ZrTi2NbN4 (space group R3m), (11-20) surface, 6.1 Å film
functional: DFT (PBEsol)
work function: 3.21 eV

NbP₂Ta(0 1 0) surface (space group #25), 11.6 Å film
functional: DFT (PBEsol)
work function: 4.64 eV

PW, film with its surfaces parallel to the (100) planes, about 8 Å thick
functional: RPBE
work function: 4.81 eV

Ag2CuSn (space group Pm), (010) surface, 20.6 Å film
functional: DFT (PBEsol)
work function: 4.56 eV

Ni₂V, film with its surfaces parallel to the (010) planes, about 7 Å thick, with Cr for the outermost V
functional: DFT (PBE)
work function: 4.53 eV

FeMn₂O₆ (space group #64), atomically thin sheet, 2 layers
functional: DFT-LDA
remark: not the ground state
work function: 7.54 eV

AgIn, (100) film, about 7 Å thick (on the ordered crystal's own axes), with Al for the outermost In
functional: DFT (PBEsol)
work function: 4.50 eV

MoNiRu(1 0 0) surface (space group #12), 9.3 Å film
functional: DFT (PBEsol)
work function: 4.53 eV

CaYAgGe (space group C2/m), (100) surface, 5.5 Å film
functional: rev-vdW-DF2
work function: 3.01 eV

FeSi-type OsSi(0 0 1) surface, 9.6 Å film
functional: DFT (PBE)
work function: 4.89 eV

FeMo₂, film with its surfaces parallel to the (001) planes, about 13 Å thick ({110} on the underlying cubic axes)
functional: optB86b-vdW
work function: 5.12 eV

Ge₂HfSi₂Ti(1 1 0) surface (space group #22), 4.4 Å film
functional: DFT (PBEsol)
work function: 4.56 eV

HfTa3 (space group Cmmm), (010) surface, 7.1 Å film
functional: DFT (PBE)
work function: 4.56 eV

CoFe₃(0 1 0) surface (space group #65), 8.1 Å film
functional: DFT (PBEsol)
work function: 4.91 eV

Pb₅Sn₄Te₁₀(0001) surface (space group #166)
functional: DFT (r2SCAN)
work function: 5.61 eV

tetragonal Si₃Ta₅(3 2 1) surface
functional: DFT (r2SCAN)
work function: 4.28 eV